Simulation summary

We ran r2SCAN+rVV10 on Y3AsTe2 in C2/m, monoclinic and found that its average interband dielectric loss factor ε″ over the 800–2500 nm band is 11.
When Cs2KMn2Br7 in I4/mmm is calculated with r2SCAN+U+rVV10 shifted to the HSE06 gap, the n(0) is 1.81, the high-frequency dielectric constant is 3.28, the n at 589 nm is 1.85, the static electronic birefringence is 0.001, the double refraction for 589 nm light is 0.002 and the Abbe number (ν_d) is 28.
We ran HSE on the Al_C-C_i associate in diamond (C) (remark: Al_C–C_i(+3) has rearranged away from the named sites; Al_C–C_i(+3) may not be converged; shallow levels aren't counted) and found that its q_max (most positive stable charge) is 3 e.
When SnH2F4 in Cc is calculated with r2SCAN+SOC, the SOC-induced valence-band spin splitting is 2 meV, the conduction-band spin splitting Δ_c is 34 meV and the linear spin-splitting coefficient of the conduction band is 0.21 eV Å.
When KCs3H4 in Cmmm, orthorhombic is calculated with r2SCAN+rVV10, the electron DOS effective mass is 0.51 m_e, the conduction band effective density of states N_c at 300 K is 9.1e+18 cm^-3, the energy distance from the lowest conduction band to the next is 0.20 eV, the valence-band hole effective mass is 0.82 m_e, the m*_DOS,h is 1.1 m_e and the effective density of states in the valence band at 300 K is 3.1e+19 cm^-3.
We ran r2SCAN+rVV10 on MnSi2Bi in P-1, triclinic and found that its total magnetic moment per atom is 0.0 μB per atom.
When C7H8O2Te in P-1, triclinic (pressurized to 4 GPa) is calculated with MACE-MPA-0+D3(BJ) (machine-learned potential) (remark: without LO-TO splitting), the highest-frequency Γ mode without LO–TO splitting is 3165 cm-1.
When Mo4AsP7 in P3m1, trigonal is calculated with HSE (remark: doubtful: it includes the strain energy of another functional's geometry), the MoAs2–MoP2 mixing energy (P-6m2 endmembers as reference) is 8.505 meV per atom.
We ran GGA-PBEsol on Zn6S4SeTe in P3m1 (remark: doubtful: the gap is so narrow that the bands may be inverted) and found that its m_e* is 0.13 m_e.
We ran AMSET without the carriers' screening of phonons (r2SCAN's bands fitted to HSE06's, with spin-orbit coupling) on AgZnGaS3 in Cm and found that its μ_n at 600 K from AMSET is 84 cm² V⁻¹ s⁻¹, its peak n-type thermoelectric power factor S²σ at 600 K from AMSET is 4.0 μW/(cm K²), its S (AMSET, n_e = 10¹⁹ cm⁻³, T = 600 K) is -193 uV/K, its peak dimensionless figure of merit for electron carriers at 600 K with an assumed phonon thermal conductivity κ_ph is 0.20, its second-best-axis μ_n at 600 K computed with AMSET is 82 cm² V⁻¹ s⁻¹ and its inverse electron lifetime due to polar phonons in the impurity-free crystal at 600 K is 88.7 per ps.
We ran r²SCAN on Mn4HfB2 in Cmmm, orthorhombic and found that its E_f is -0.3 eV atom⁻¹.
When C14H10N2O9Zn in C2/c, monoclinic is calculated with r²SCAN, the E_g (r2SCAN, no SOC) is 3.15 eV.
We ran r²SCAN on a-Ge0.35Te0.34S0.31 (remark: a learned potential made the glass) and found that its static relative permittivity is 15.900.
We ran GGA-PBEsol on Ga4SiGe3O14 in R-3m, rhombohedral and found that its min. optical phonon freq. at Γ (imag. as negative) is -142.3 cm-1.
We ran r²SCAN on MoMn2PtN in P4/mmm and found that its electric field gradient (EFG) V_zz at molybdenum nuclei is -13.8 ×10²¹ V/m², its asymmetry parameter η of the Mo EFG tensor is 0.00, its magnitude of e²qQ/h at the Mo site is 7.36 MHz, its max. NQR freq. (Mo) is 2.21 MHz, its electric field gradient (EFG) V_zz at manganese nuclei is -5.21 ×10²¹ V/m² and its asymmetry parameter η of the Mn EFG tensor is 0.90.
When UBa2O2N2 in I4/mmm, tetragonal is calculated with r2SCAN+SOC, the SOC-induced valence-band spin splitting is 0.00 meV, the spin-splitting coefficient α_VB is 0.00 eV Å, the conduction-band spin splitting Δ_c is 0.00 meV and the linear spin-splitting coefficient of the conduction band is 0.00 eV Å.